Calculated properties

Q: What does PBE+D3(BJ) give for ZrMo2O8 (P-3m1)?
A: The cell volume (Z = 1) is 176.3 Å³.

Task: estimate the PET-OMat-S (machine-learned potential) result for Tl2SCl4Br2 (I4/mmm).
Answer: cell volume 527.6 Å³ and number of formula units Z 2

Task: estimate the PET-OMat-S+D3(BJ) (machine-learned potential) result for Hf3TiS6Se2 (Cm).
Answer: cell volume 515.8 Å³ and number of atoms in the cell 24

Task: estimate the PBE result for GaAlSb2 (P-4m2).
Answer: cell volume 121.6 Å³ and number of formula units Z 1

Task: estimate the PBEsol result for Pt4Zn2InGa (Amm2).
Answer: cell volume (32 atoms) 479.6 Å³

Task: estimate the r2SCAN result for KGaO2 (R-3m).
Answer: cell volume (hexagonal axes) 144.7 Å³ and number of formula units Z 3

Q: What does MACE-MPA-0 (machine-learned potential) give for K2MgCoH6 (P-3m1)?
A: The cell volume is 134.0 Å³, the number of atoms in the cell is 10 and the volume per atom is 13.40 Å³.

Q: What does PBEsol give for SnPb5SeTe2S3 (Pm)?
A: The cell volume is 351.5 Å³ and the number of formula units Z is 1.

Q: What does HSEsol give for Li2WO3(TeO3) (P21/c)?
A: The cell volume (Z = 4) is 473.6 Å³.

Task: estimate the r2SCAN result for SrCa2In2N4 (P2_1/m).
Answer: cell volume (18 atoms) 305.1 Å³

Task: estimate the LDA result for MgZn3S2Se2 (Cm).
Answer: cell volume 342.2 Å³ and number of formula units Z 2

Task: estimate the LDA result for MgZnTe2 (R-3m).
Answer: cell volume (hexagonal axes) 290.1 Å³ and number of atoms in the cell 12